Calculated properties

Mg14ZnNiO16 in Pmmm, #47 by r2SCAN+U and HSE06 => electronic permittivity 3.18, ionic permittivity 7.18, refractive index 1.78, birefringence 0.017, reflectance below the gap 0.079, electronic polarisability 30.0 Å³ per formula unit
Sr3O2Cl2 in C2/m by r2SCAN+rVV10 => computed least direct gap 3.38 eV
ZrTaBe4 in F-43m, #216 by r2SCAN meta-GGA => bulk modulus 135 GPa
NiP4O11 (nickel ultraphosphate) in P-1, #2 by HSE06 hybrid DFT => computed band gap 5.87 eV
LiIr4Bi12 in Im-3, #204 by r2SCAN+rVV10 => volume 27.0 Å³/atom
RbCrIO6 in C2, #5 by r2SCAN shifted to the HSE06 gap => refractive index at 589 nm (at 16° from c) 1.78, refractive index at 589 nm (at 16° from b) 1.96, refractive index at 589 nm (at 23° from a) 2.01
CuPuCl6 in C2/m, #12 by r2SCAN+U+rVV10 => volume 25.7 Å³/atom
LiNbO3-type lead nickelate by HSE06 hybrid DFT => computed least direct gap 1.19 eV, computed band gap with spin-orbit coupling 1.03 eV